GGA-PBEsol run on Si4C3Sn [R3m] finished: elastic Debye temperature = 604.1 K
HSE06 run on BaAu [P63/mmc] finished: elastic Debye temperature = 97.34 K
GGA-PBEsol run on MgGe2O5 [Cmcm] finished: elastic Debye temperature = 604.5 K
GGA-PBEsol run on ordered K₀.₅Na₀.₅ZnSb [P-3m1, #164] finished: elastic Debye temperature = 236.7 K
MACE-MPA-0 (machine-learned potential) run on SnAuAgO₂ [C2/c, #15] finished: elastic Debye temperature = 145.0 K
GGA-PBEsol run on La5P4S [Immm] finished: elastic Debye temperature = 329.1 K
GGA-PBEsol run on MgPdSr [P-6m2, #187] finished: elastic Debye temperature = 189.5 K
GGA-PBEsol run on AgPdO₂ [C2/m, #12] finished: elastic Debye temperature = 274.7 K